First-principles data

Mg3Sb2 (space group P-3m1, #164) was studied in r2SCANh, where its cell volume V (Z = 1) equals 130.3 Å³ and its volume per atom equals 26.07 Å³.

Mn3CoNi2P3 (space group Amm2, #38) was studied in PET-OMat-S (machine-learned potential), where its conventional cell volume (18 atoms) equals 203.9 Å³.

Within r2SCAN, Sc2FeVO6 (space group R3, #146) is found to have a conventional cell volume (hexagonal axes, Z = 3) of 324.4 Å³.

Within r2SCAN+SOC, K2SnZn2Te4 (space group C2/m, #12) is found to have a cell volume V (18 atoms) of 595.2 Å³ and a volume per atom of 33.06 Å³.

Within MACE-MPA-0 (machine-learned potential), Sc4YN5 (space group I4/m, #87) is found to have a volume of the conventional unit cell of 244.9 Å³, a number of formula units Z of 2 and a volume per atom of 12.24 Å³.

Within r2SCAN, ZrWSi (space group Fmmm, #69) is found to have a conventional cell volume of 415.1 Å³ and a number of formula units Z of 8.

Within r2SCAN, TbPaGe2O8 (space group I-4m2, #119) is found to have a unit cell volume (Z = 2) of 317.8 Å³.

InTiZnGa (space group Pmmm, #47) was studied in PET-MAD-S 1.6 (machine-learned potential), where its cell volume equals 67.53 Å³ and its number of formula units Z equals 1.

Li2TaNbO6 (space group Amm2) was studied in AM05, where its cell volume equals 284.0 Å³ and its number of formula units Z equals 2.

Within r2SCAN+rVV10, Y2CuCoO6 (space group R-3, #148) is found to have a cell volume V (hexagonal axes) of 311.4 Å³ and a number of atoms in the cell of 30.

Within PBEsol, Ni3In2Sn3 (space group R-3m, #166) is found to have a volume of the conventional unit cell (hexagonal axes, Z = 3) of 443.3 Å³.

Within r2SCAN, Ba2CuH6 (space group I4/mmm) is found to have a cell volume (18 atoms) of 240.5 Å³.